{"formula": "tetragonal PdAu₂In", "sg": "P4/mmm", "xc": "r2SCAN+rVV10", "volume of the conventional unit cell [Å³]": 69.16, "number of atoms in the cell": 4}
{"formula": "tetragonal CsRb₂KH₄", "sg": "P4/mmm", "xc": "HSE06", "volume of the conventional unit cell [Å³]": 223.6, "number of formula units Z": 1}
{"formula": "Rb2CuVS4", "sg": "Fddd", "xc": "HSE06+D3", "volume of the conventional unit cell [Å³]": 1585, "number of formula units Z": 8}
{"formula": "quartz-type BAsO4", "sg": "P3121", "xc": "PBE", "volume of the conventional unit cell (Z = 3) [Å³]": 196.0}
{"formula": "tetragonal CsNiCuP₂", "sg": "P4/nmm", "xc": "r²SCAN", "volume of the conventional unit cell [Å³]": 215.8, "number of formula units Z": 2, "volume per atom [Å³]": 21.58}
{"formula": "monoclinic CaLaMnWO₆", "sg": "Pc", "xc": "r2SCAN+U", "volume of the conventional unit cell (20 atoms) [Å³]": 254.0}
{"formula": "monoclinic InNF", "sg": "C2/m", "xc": "sX-LDA", "remark": "doubtful: it relaxed to a cell whose proportions differ from the given one's by over 8%", "volume of the conventional unit cell [Å³]": 240.5, "number of atoms in the cell": 12}
{"formula": "tetragonal SrZn₂AlGe", "sg": "I4mm", "xc": "PET-OMAD-S (machine-learned potential)", "volume of the conventional unit cell [Å³]": 198.7, "number of formula units Z": 2}
{"formula": "tetragonal Cd₃Ir₂Ag", "sg": "P4/mmm", "xc": "LAK", "volume of the conventional unit cell (6 atoms) [Å³]": 111.5}
{"formula": "orthorhombic ordered PtGe₀.₂₅Si₀.₇₅", "sg": "Cmc2₁", "xc": "PBEsol", "volume of the conventional unit cell (32 atoms) [Å³]": 488.7}
{"formula": "CuFCl", "sg": "F-43m", "xc": "PBE", "volume of the conventional unit cell (12 atoms) [Å³]": 177.4, "volume per atom [Å³]": 14.78}
{"formula": "cubic RuPdSi₂", "sg": "Fm3̄m", "xc": "HSE06", "volume of the conventional unit cell (16 atoms) [Å³]": 209.4}
{"formula": "orthorhombic nickel ferrite (NiFe₂O₄)", "sg": "Ima2", "xc": "r2SCAN+U", "volume of the conventional unit cell (Z = 4) [Å³]": 301.6}
{"formula": "Rb3VTe4", "sg": "I-43m", "xc": "r²SCAN", "volume of the conventional unit cell (16 atoms) [Å³]": 677.1}
{"formula": "triclinic Cs₄K₄CrO₅(N₃)₃F", "sg": "P1", "xc": "r2SCAN+rVV10", "volume of the conventional unit cell (Z = 1) [Å³]": 494.4}
{"formula": "Pr2FeAlO6", "sg": "I4/mmm", "xc": "r²SCAN", "volume of the conventional unit cell (40 atoms) [Å³]": 450.0}
{"formula": "RbF", "sg": "Pm-3m", "xc": "r²SCAN", "volume of the conventional unit cell (Z = 1) [Å³]": 38.51, "volume per atom [Å³]": 19.26}
{"formula": "rhombohedral LaPt₄ZnGa₂", "sg": "R3̄m", "xc": "PBEsol", "volume of the conventional unit cell (hexagonal axes, Z = 3) [Å³]": 416.2, "volume per atom [Å³]": 17.34}
{"formula": "trigonal BeZn₅S₄Te₂", "sg": "P3m1", "xc": "PBEsol", "volume of the conventional unit cell [Å³]": 252.3, "number of formula units Z": 1}
{"formula": "monoclinic AgGeIrO₆", "sg": "C2/c", "xc": "r²SCAN", "volume of the conventional unit cell [Å³]": 414.0, "number of atoms in the cell": 36}
{"formula": "tetragonal WGeO₄", "sg": "P4/mmm", "xc": "PET-MAD-S 1.6 (machine-learned potential)", "volume of the conventional unit cell (Z = 1) [Å³]": 59.16}
{"formula": "SrCaPd2Ag2", "sg": "Imm2", "xc": "r²SCAN", "volume of the conventional unit cell [Å³]": 251.5, "number of formula units Z": 2, "volume per atom [Å³]": 20.96}
{"formula": "tetragonal CaAgGeSi₂", "sg": "I4mm", "xc": "PBEsol", "volume of the conventional unit cell (Z = 2) [Å³]": 191.9}
{"formula": "trigonal hafnium oxide (HfO₂)", "sg": "P3̄m1", "xc": "r2SCAN+rVV10", "volume of the conventional unit cell [Å³]": 41.07, "number of formula units Z": 1, "volume per atom [Å³]": 13.69}